Cs2MgBrCl3 [Pnma]; HSEsol; unit cell volume 980.6 Å³; number of formula units Z 4
InAlO3 [Cm]; LDA; unit cell volume (20 atoms) 215.5 Å³; volume per atom 10.77 Å³
Ba2Co2O5 [C2]; r2SCAN+U; unit cell volume 282.8 Å³; number of atoms in the cell 18
NaBe3MnF9 [P-6c2]; PBE+U; unit cell volume 361.2 Å³; number of formula units Z 2
RbAgSeTe2 [C2/c]; PBEsol; unit cell volume (Z = 4) 632.4 Å³
PbS [P2_1/m]; PBEsol; unit cell volume (Z = 4) 228.8 Å³; volume per atom 28.60 Å³
Pt2Sc2O7 [Fd-3m]; HSE06; unit cell volume 948.6 Å³; number of formula units Z 8; volume per atom 10.78 Å³
BiSb3Se2Te2S2 [Cm]; PBE+D4; unit cell volume 565.4 Å³; number of formula units Z 2; volume per atom 28.27 Å³
Cd2Hg2Zn3Te7 [R3m]; PBEsol; unit cell volume (hexagonal axes) 1324 Å³; number of formula units Z 3; volume per atom 31.52 Å³
AuAsTe [Pnma]; PBEsol; unit cell volume 328.9 Å³; number of formula units Z 4; volume per atom 27.41 Å³
Pb3Ge5 [Pmm2]; HSE06; unit cell volume (8 atoms) 234.7 Å³; volume per atom 29.34 Å³
Cs4HgTe2 [P3m1]; r2SCAN+rVV10; unit cell volume 382.5 Å³; number of formula units Z 1